compound & space group & method & bulk modulus [GPa] & measured \\
\hline
CdBeS2 & Pna21 & r2SCAN+rVV10 & 79 & - \\
CdH6Si & R-3, #148 & r²SCAN & 27 & - \\
CaMgAu & Pnma & r²SCAN & 54 & - \\
Ba2TaMoO6 & Fm-3m & r2SCAN+U & 169 & - \\
DyTl3 & Pm-3m, #221 & r²SCAN & 56 & - \\
rock salt BrK & - & r2SCAN+D3 & 17 & bulk modulus 15.4 GPa (adiabatic) \\
Hg6STe5 & P3m1, #156 & Stillinger-Weber (force field) & 46 & - \\
Al2AsY5 & I4/mcm, #140 & r²SCAN & 57 & - \\
La12GeSi6 & Im-3 & r²SCAN & 40 & - \\
Zr5Sb3As & P63/mcm & r²SCAN & 118 & - \\
NPtScTi2 & I4/mcm, #140 & r²SCAN & 189 & - \\
AgCuSc2 & Fm-3m, #225 & r²SCAN & 92 & - \\
Ba3O6Ti2 & I4/mmm, #139 & r²SCAN & 106 & - \\
CaO6Ta2 & P4/mmm, #123 & GGA-PBEsol & 212 & - \\
Co2GaHf & P63/mmc, #194 & GGA-PBEsol & 183 & - \\
B-site ordered inverse spinel Fe2NiO4 & P4122, #91 & r2SCAN+U & 198 & Fe2NiO4 (Fd-3m): bulk modulus 187.7 GPa (polycrystal, 298 K, adiabatic) \\